| compound | space group | system | functional | remark | result |
|---|---|---|---|---|---|
| PdZnO2 | R-3m, rhombohedral | - | DFT-LDA | - | density of states within about 0.4 eV of the Fermi level 0.629 states/eV per atom |
| LuB2C | Pbam, orthorhombic | - | HISS | - | density of states within about 0.4 eV of the Fermi level 0.136 states/eV per atom |
| Mo2Se3Te | P-1 | P-1 order with 41% unlike pairs | optB88-vdW | - | density of states within about 0.4 eV of the Fermi level 0.328 states/eV per atom |
| NaOsO3 | Pnma | - | hybrid DFT (HSE06) | - | density of states within about 0.4 eV of the Fermi level 0.446 states/eV per atom |
| La3CuN3 | P4/mmm, tetragonal | neutral interstitial H, 28 atoms per supercell | optPBE-vdW | - | density of states within about 0.4 eV of the Fermi level 0.205 states/eV per atom |
| Nb4AlGeC2 | P-6m2, hexagonal | neutral Nb vacancy (site 2 of 2), 32 atoms per supercell | HSEsol | - | density of states within about 0.4 eV of the Fermi level 0.369 states/eV per atom |
| SrGa4 | Fmmm, orthorhombic | - | optB86b-vdW | doubtful | density of states within about 0.4 eV of the Fermi level 0.229 states/eV per atom |
| PrAg7O12 | Im-3 | - | MS-PBEl | - | density of states within about 0.4 eV of the Fermi level 0.301 states/eV per atom |
| HfTi3C2N2 | P4/mmm, tetragonal | Sn at the Ti position (next to 4 C and 2 N), 1 out of 12 | MS2 | - | density of states within about 0.4 eV of the Fermi level 0.284 states/eV per atom |
| InSnGaTe3 | Fmm2, orthorhombic | - | BEEF-vdW | - | density of states within about 0.4 eV of the Fermi level 0.481 states/eV per atom |
| Ni4SiGe | Imma, orthorhombic | - | DFT (r2SCAN) | - | density of states within about 0.4 eV of the Fermi level 0.293 states/eV per atom |
| ScTiRe4 | F-43m, cubic | - | hybrid DFT (HSE06) | - | density of states within about 0.4 eV of the Fermi level 0.674 states/eV per atom |
| Ca2PdAu3In2 | P3m1 | Sr substituting for Ca (14-fold site), 1 in 8 | hybrid DFT (HSE06) | - | density of states within about 0.4 eV of the Fermi level 0.375 states/eV per atom |
| Cu2AgNi3O6 | C2/m, monoclinic | - | DFT-LDA | - | density of states within about 0.4 eV of the Fermi level 0.561 states/eV per atom; spin polarisation near the Fermi level 17.38 %; largest spin moment on one atom 1.088 μB |
| MnCo2Sn | P4/mmm, tetragonal | Ge at the Sn position, doped with 25% germanium | WC | - | density of states within about 0.4 eV of the Fermi level 0.555 states/eV per atom; spin polarisation near the Fermi level 32.11 %; net spin moment of the cell 20.01 μB; largest spin moment on one atom 3.072 μB |
| copper indium ditelluride | R3m, rhombohedral | neutral Cu antisite on the In site, 28 atoms per supercell | rev-vdW-DF2 | - | density of states within about 0.4 eV of the Fermi level 0.270 states/eV per atom |
| CdPtSi | Pnma, orthorhombic | - | TM | - | density of states within about 0.4 eV of the Fermi level 0.307 states/eV per atom |
| Nb7Co6 | R-3m, rhombohedral | - | DFT (PBEsol) | - | density of states within about 0.4 eV of the Fermi level 1.074 states/eV per atom |
| Ag2Se2S | C2/m, monoclinic | - | DFT (r2SCAN) | - | density of states within about 0.4 eV of the Fermi level 0.386 states/eV per atom |
| Zr5TiSn2 | Pm, monoclinic | - | vdW-DF-cx | - | density of states within about 0.4 eV of the Fermi level 0.995 states/eV per atom |
| Pt5PdTe12 | C2/m, monoclinic | - | r2SCAN-L | - | density of states within about 0.4 eV of the Fermi level 0.361 states/eV per atom |
| YScRhPt | P4mm | neutral Rh vacancy, 32-atom cell | DFT (r2SCAN) | - | density of states within about 0.4 eV of the Fermi level 0.496 states/eV per atom |
| Cu3In | P6_3/mmc, hexagonal | - | DFT (PBEsol) | - | density of states within about 0.4 eV of the Fermi level 0.317 states/eV per atom |
| Ti3Ir2CuGaAl2 | Amm2, orthorhombic | neutral Ga antisite on the Al site, 27 atoms per supercell | DFT (PBEsol) | - | density of states within about 0.4 eV of the Fermi level 0.508 states/eV per atom |
| Pt4Ni3Al2 | C2/m, monoclinic | Co at the Pt position (next to 4 Al, 4 Ni and 4 Pt), 1 out of 16 | vdW-DF | - | density of states within about 0.4 eV of the Fermi level 0.953 states/eV per atom; spin polarisation near the Fermi level -19.39 %; net spin moment of the cell 4.243 μB; largest spin moment on one atom 1.400 μB |
| SrVO2H | P4/mmm | Ni substituting for V, 1 in 8 | DFT (r2SCAN) | - | density of states within about 0.4 eV of the Fermi level 0.245 states/eV per atom; spin polarisation near the Fermi level 97.13 %; net spin moment of the cell 15 μB; largest spin moment on one atom 1.522 μB |
| ZrTa3C4 | Pmmm, orthorhombic | neutral Ta vacancy (site 1 of 2), 32 atoms per supercell | DFT (r2SCAN) | doubtful | density of states within about 0.4 eV of the Fermi level 0.242 states/eV per atom |
| ZrNbMo2S8 | P-6m2, hexagonal | - | HSE06+D3(BJ) | - | density of states within about 0.4 eV of the Fermi level 0.232 states/eV per atom |
| NbPtSi | Pnma | - | DFT (r2SCAN) | - | density of states within about 0.4 eV of the Fermi level 0.527 states/eV per atom |
| TiNbWAl5 | P4/mmm, tetragonal | Zn at the Al position (next to 6 Al, 2 Nb, 2 Ti and 2 W), 1 out of 20 | rev-vdW-DF2 | - | density of states within about 0.4 eV of the Fermi level 0.541 states/eV per atom |
| VMnPt4Al2 | P4mm, tetragonal | - | DFT (PBEsol) | - | density of states within about 0.4 eV of the Fermi level 0.685 states/eV per atom; largest spin moment on one atom 3.603 μB |
| RuMoS4Cl | P4/nmm | - | rVV10 | - | density of states within about 0.4 eV of the Fermi level 0.688 states/eV per atom |